## Ta$_4$FeCu$_3$ intermetallic in P4/mmm
PBEsol+DMFT results
γ$_{el}$: 22.864 mJ/(mol K²)

## Nb$_5$Pb intermetallic in Cmmm
PBEsol+DMFT results
γ$_{el}$: 14.124 mJ/(mol K²)

## tantalum niobium germanide (TaNbGe) in Fmmm, on the lattice of TaNbSi
PBEsol+DMFT results
γ$_{el}$: 4.752 mJ/(mol K²)

## Zr2Pd in Fmmm
PBEsol+DMFT results
γ$_{el}$: 5.496 mJ/(mol K²)

## PrCuO3 in R-3c, +2.25% shear strain between [11-20] and [0001]
PBEsol+DMFT results
γ$_{el}$: 4.080 mJ/(mol K²)

## Y$_6$CoBi$_2$ intermetallic in P$\bar{6}$2m
PBEsol+DMFT results
γ$_{el}$: 35.523 mJ/(mol K²)

## AlCo$_3$Pt$_2$ intermetallic in P2/m
PBEsol+DMFT results
γ$_{el}$: 37.230 mJ/(mol K²)

## Ti3PtN in Pm-3m
PBEsol+DMFT results
γ$_{el}$: 7.575 mJ/(mol K²)